First-principles data

Within r2SCAN+rVV10, YGe (010) on Cu₂MgSiSe₄ (010) (remark: this method failed a lab check: work of separation) is found to have a work of separation of 1.02 J/m².
Within PBE0, K2NiF4-type Ca2SiO4 (I4/mmm) (+2% biaxial strain in the (100) plane, other dimensions held) is found to have a lowest optical phonon at the zone centre (negative if imaginary) of 181.0 cm⁻¹.
Cs₂MgS₂ (No. 72) was studied in r2SCAN+rVV10 shifted to the HSE06 gap, where its refractive index at long wavelengths equals 1.89, its electronic permittivity equals 3.58, its refractive index at 589 nm equals 1.95, its birefringence at long wavelengths equals 0.023, its birefringence at 589 nm equals 0.027 and its Abbe number equals 23.
Within DFT-r2SCAN, YThBe₂Si₂ (No. 164) is found to have a volume of 18.3 Å³/atom.
Within r2SCAN+U, BaCo₃V₂O₈(OH)₂ (No. 166) is found to have an energy above hull of 0.0 meV/atom and a density of 4.51 g/cm³.
Within r2SCAN+rVV10, two-layer Ta₄Co₂PdSe₁₂ (remark: this method failed a lab check: work of separation) is found to have a work of separation of 0.343 J/m².
Within DFT-r2SCAN, Hf₃Ti₃CoTe₂ (No. 189) is found to have a mean Bader charge (Hf) of 0.97 e, a mean Bader charge (Ti) of 0.90 e, a mean Bader charge (Co) of -2.24 e and a mean Bader charge (Te) of -1.68 e.
Pd2LiCd5 (Cmmm) was studied in DFT-PBEsol, where its density of states within about 0.2 eV of the Fermi level equals 0.329 states/eV per atom.
Within DFT-r2SCAN, Cu₂CdGeSe₂S₂ (No. 42) is found to have an elastic constant (C44) of 35.6 GPa, an elastic constant (C55) of 36.7 GPa and an elastic constant (C66) of 16.3 GPa.
Ba₄Zr₃PbO₁₂ (No. 229) was studied in DFT-HSE06, where its formation energy equals -2.99 eV/atom.
Li_Sr in Sr₅CaAl₂O₈F₂ (No. 42) (Wyckoff position 8d at (0.17, 0, 0.34)) was studied in r2SCAN with HSE06 band edges (remark: further charges may be stable), where its unpaired electrons (charge +3) equals 0.00, its unpaired electrons (charge 0) equals 1 and its unpaired electrons (charge -1) equals 0.00.
Within r2SCAN+rVV10 shifted to the HSE06 gap, Sr₆PtAs₂N (No. 14) is found to have a refractive index at long wavelengths of 3.63, an electronic permittivity of 13.2, a refractive index at 589 nm of 3.85, a birefringence at long wavelengths of 0.405, a birefringence at 589 nm of 0.646 and an onset of direct absorption at 1 per μm of 0.39 eV.